| Crystal | Space group | Functional | Result |
|---|---|---|---|
| Pb2SnCl8 | C2/m | r2SCAN+rVV10 | effective electron mass in the b direction 0.48 m0; electron effective mass along a direction 27° from the reciprocal axis c* 2.2 m0; electron mass 6° off the [10−1] direction 7.7 m0 |
| Fr3AmSb2O6 | P-3m1 | DFT (r2SCAN) | ab-plane effective electron mass 2.5 m0; electron mass parallel to the c-axis 6.5 m0 |
| CsHgVCl6 | C2 | r2SCAN+U+rVV10 | electron effective mass along a 6.2 m0 |
| (NH4)2NbOF5 | C2/c | r2SCAN+rVV10 | effective electron mass in the b direction 9.0 m0 |
| CdPdF4 | I4/mcm | DFT (r2SCAN) | ab-plane effective electron mass 8.1 m0; electron mass parallel to the c-axis 1.2 m0 |
| LiTl(NO3)2 | C2/c | DFT (r2SCAN) | effective electron mass in the b direction 3.0 m0; effective mass of electrons normal to the (100) plane 3.4 m0; electron mass parallel to the c-axis 10 m0 |
| LiCaInN2 | P2_1/c | DFT (r2SCAN) | effective electron mass at 5° to the a direction 0.18 m0; electron effective mass along a direction 5° from the reciprocal axis c* 0.26 m0; effective electron mass in the b direction 0.28 m0 |
| K2Ga2As2O7 | P-3m1 | DFT (r2SCAN) | ab-plane effective electron mass 2.4 m0; electron mass parallel to the c-axis 1.1 m0 |